First-principles data

[r2SCAN+rVV10] Ag3NpBr6Cl2 [C2/m, monoclinic]: E above hull = 52 meV/atom, cohesive energy = 3.13 eV atom⁻¹, DOS(E_F) = 0.43 per eV per atom, bare Sommerfeld coefficient = 12.1 mJ/(mol K²), volumetric mass density = 5.57 g/cm^3, formation energy with SOC = -0.966 eV atom⁻¹
[r²SCAN] RhPtSb2 [P-3m1, trigonal]: E above hull = 2 meV/atom, cohesive energy = 4.53 eV atom⁻¹, DOS(E_F) = 0.45 per eV per atom, bare Sommerfeld coefficient = 4.20 mJ/(mol K²), volumetric mass density = 11.28 g/cm^3, formation energy with SOC = -0.459 eV atom⁻¹
[r²SCAN] HfZr2Ni2Pd2As4 [Pm, monoclinic]: E above hull = 36 meV/atom, cohesive energy = 5.10 eV atom⁻¹, DOS(E_F) = 0.11 per eV per atom, bare Sommerfeld coefficient = 3.0 mJ/(mol K²), volumetric mass density = 8.68 g/cm^3, formation energy with SOC = -0.854 eV atom⁻¹
[r²SCAN] Zr3Pt2AuZn3 [P-62m, hexagonal]: E above hull = 0.0 meV/atom, cohesive energy = 4.83 eV atom⁻¹, DOS(E_F) = 0.58 per eV per atom, bare Sommerfeld coefficient = 12.24 mJ/(mol K²), volumetric mass density = 11.08 g/cm^3, formation energy with SOC = -0.814 eV atom⁻¹
[r²SCAN] Mg6In5Bi [Immm, orthorhombic]: E above hull = 52 meV/atom, cohesive energy = 2.16 eV atom⁻¹, DOS(E_F) = 0.36 per eV per atom, bare Sommerfeld coefficient = 10.2 mJ/(mol K²), volumetric mass density = 5.48 g/cm^3, formation energy with SOC = -0.115 eV atom⁻¹
[r2SCAN+U] Ca2NiFeO6 [C2/m, monoclinic]: E above hull = 48 meV/atom, DOS(E_F) = 0.19 per eV per atom, bare Sommerfeld coefficient = 4.6 mJ/(mol K²), volumetric mass density = 4.63 g/cm^3
[r²SCAN] TaNb6Sb [Amm2]: E above hull = 76 meV/atom, cohesive energy = 6.26 eV atom⁻¹, DOS(E_F) = 0.74 per eV per atom, bare Sommerfeld coefficient = 14.00 mJ/(mol K²), volumetric mass density = 9.75 g/cm^3, formation energy with SOC = -0.125 eV atom⁻¹
[r²SCAN] ScMgNb [P4/nmm, tetragonal]: E above hull = 26 meV/atom, cohesive energy = 4.06 eV atom⁻¹, DOS(E_F) = 0.70 per eV per atom, bare Sommerfeld coefficient = 4.92 mJ/(mol K²), volumetric mass density = 4.14 g/cm^3
[r²SCAN] La2Au6Ge3 [P-62m, hexagonal]: E above hull = 18 meV/atom, cohesive energy = 4.22 eV atom⁻¹, DOS(E_F) = 0.43 per eV per atom, bare Sommerfeld coefficient = 11.0 mJ/(mol K²), volumetric mass density = 11.8 g/cm^3, formation energy with SOC = -0.592 eV atom⁻¹
[r²SCAN] BaCa2Au [Cmcm, orthorhombic]: E above hull = 44 meV/atom, cohesive energy = 2.85 eV atom⁻¹, DOS(E_F) = 0.95 per eV per atom, bare Sommerfeld coefficient = 9.00 mJ/(mol K²), volumetric mass density = 4.55 g/cm^3, formation energy with SOC = -0.457 eV atom⁻¹
[r²SCAN] Y4AgZn3 [P4/mmm, tetragonal]: E above hull = 0.0 meV/atom, cohesive energy = 3.34 eV atom⁻¹, DOS(E_F) = 0.84 per eV per atom, bare Sommerfeld coefficient = 15.84 mJ/(mol K²), volumetric mass density = 5.98 g/cm^3
[r2SCAN+rVV10] TaRhTe4 [Pmn21, orthorhombic]: E above hull = 0.0 meV/atom, cohesive energy = 4.50 eV atom⁻¹, DOS(E_F) = 0.13 per eV per atom, bare Sommerfeld coefficient = 1.86 mJ/(mol K²), volumetric mass density = 8.27 g/cm^3, formation energy with SOC = -0.469 eV atom⁻¹